At the r2SCAN+rVV10 level, cubic CsPbCl3(100) on top of tetragonal SnO(001) shows a work of separation of 0.24 J/m², a shortest distance across of 3.92 Å and an interface dipole of -0.26 eV. At the r2SCAN+rVV10 level, amorphous Zr70Y21Hf9 oxynitride with 8% N (remark: a learned potential made the glass) shows a Cahill-Pohl minimum thermal conductivity at 300 K of 1.0 W/(m K), a Cahill-Pohl minimum thermal conductivity at high temperature of 1.2 W/(m K), a longitudinal speed of sound of 5.71 km/s and a transverse speed of sound of 2.86 km/s. According to r2SCAN + SOC, SrAgAs (space group P63/mmc) (remark: The undoped crystal's own electrons and holes change the coefficient by 10 μV/K or more up to 10¹⁸ per cm³ at 300 K, up to 10¹⁹ at 600 K and up to 10¹⁹ at 900 K, and the second set's often at heavier doping and lower temperature too. Those values, of which some even have their sign reversed, hang on the gap, and on giving electrons and holes the same relaxation time. r2SCAN usually makes a gap too narrow. HSE06 gives these bands a gap of 0.32 eV) has a undoped conductivity over relaxation time (300 K) of 0.18 ×10¹⁸ per Ω m s, a undoped conductivity over relaxation time (600 K) of 0.79 ×10¹⁸ per Ω m s and a undoped conductivity over relaxation time (900 K) of 1.7 ×10¹⁸ per Ω m s. At the MACE-MPA-0 (machine-learned potential) level, HfFePtAl (space group F-43m) shows a lowest optical phonon at the zone centre (negative if imaginary) of 131.6 cm⁻¹. According to r2SCAN+rVV10, C14H18N4O4S2 (space group P-1) has an elastic constant (C45) of -2.0 GPa, an elastic constant (C46) of -2.2 GPa and an elastic constant (C56) of -0.8 GPa. According to GAM, the (110) surface plane of WPd3Cu2 (space group P4/mmm) (3.9 Å thick film) (remark: doubtful: it includes the strain energy of another functional's geometry) has a surface energy of 1.74 J/m2. According to r2SCAN+U, holmium ferrite perovskite (at 300 kelvin) has a lattice thermal conductivity within one 100 nm grain (a) of 3.5 W/(m K), a lattice thermal conductivity within one 100 nm grain (b) of 3.6 W/(m K) and a lattice thermal conductivity within one 100 nm grain (c) of 3.6 W/(m K). At the r2SCAN shifted to the HSE06 gap + SOC level, BaMgBiI (space group R-3m) shows a computed onset above band gap of 0.31 eV, an onset of direct absorption at 10 per μm of 2.17 eV, a direct absorption at 589 nm of 8.6 per μm and an efficiency of an ideal solar cell 0.5 μm thick by direct absorption of 24.3 %. At the r2SCAN+rVV10 level, hexagonal La(0001) on top of trigonal MgBr2(0001) (remark: this method failed a lab check: work of separation) shows a work of separation of 0.26 J/m². At the r2SCAN+rVV10 with HSE06 band edges level, Cd vacancy in HgCd2Te2Se (space group Cmc21) (in the growth that favours it most) (remark: further charges may be stable) shows a formation energy with Fermi level in mid gap of 1.35 eV. At the r²SCAN level, BaPtV2O8 (space group P-3) shows an elastic constant (C11) of 73.3 GPa, an elastic constant (C12) of 11.0 GPa, an elastic constant (C13) of 33.1 GPa, an elastic constant (C33) of 82.1 GPa, an elastic constant (C44) of 44.9 GPa and an elastic constant (C14) of 7.5 GPa. According to r2SCAN+rVV10, C8H8Ag2N6O11Zn (space group P-1) has an energy of formation of -0.67 eV/atom.